{"formula": "ReO3-type molybdenum trioxide", "sg": "Pm-3m", "xc": "r2SCAN", "magnetic moment [μB/formula unit]": 0.00}
{"formula": "rutile-type vanadium(II) fluoride", "xc": "LDA", "remark": "other calculations of this phase find no net moment", "total magnetic moment [μB/formula unit]": 3.0}
{"formula": "lanthanum cobaltite", "sg": "Pnma", "xc": "r2SCAN", "net magnetic moment [μB/formula unit]": 0.00}
{"formula": "InRuO4", "sg": "Cmmm", "xc": "r2SCAN", "magnetic moment per formula unit [μB]": 0.00}
{"formula": "C4H4MnN8O2", "sg": "P21/c", "xc": "r2SCAN+rVV10", "net magnetic moment [μB/formula unit]": 0.00}
{"formula": "MnCu4ZnGa2", "sg": "P4/mmm", "xc": "PBEsol", "remark": "another spin order may be lower", "total magnetic moment [μB per formula unit]": 3.22}
{"formula": "thallium(I) iodate", "sg": "R3m", "xc": "r2SCAN", "total spin moment [μB per formula unit]": 0.00}
{"formula": "Na2CoIrS4", "sg": "P-3m1", "xc": "r2SCAN+rVV10", "magnetic moment [μB per formula unit]": 0.00}
{"formula": "tetragonal spinel copper chromite", "xc": "r2SCAN+rVV10", "net moment [μB/formula unit]": 0.00}
{"formula": "ReSbO5", "sg": "P212121", "xc": "r2SCAN", "magnetic moment [μB per formula unit]": 0.00}
{"formula": "Ca3Ni8Zn", "sg": "R3m", "xc": "r2SCAN", "magnetic moment [μB/formula unit]": 1.88}
{"formula": "NaHgAs", "sg": "P63mc", "xc": "r2SCAN", "magnetic moment [μB/formula unit]": 0.00}
{"formula": "Co5Ir", "sg": "P4/mmm", "xc": "SCAN", "remark": "another spin order may be lower", "net magnetic moment [μB/formula unit]": 8.94}
{"formula": "Li2AgVF6", "sg": "P21/c", "xc": "PBE+U", "remark": "another spin order may be lower", "magnetic moment [μB/formula unit]": 2.0}
{"formula": "VMn5Sn10Sb2", "sg": "F222", "xc": "r2SCAN+rVV10", "magnetic moment per formula unit [μB]": 4.22}
{"formula": "UPt2Ga", "sg": "P63/mmc", "xc": "r2SCAN", "magnetic moment [μB per formula unit]": 0.00}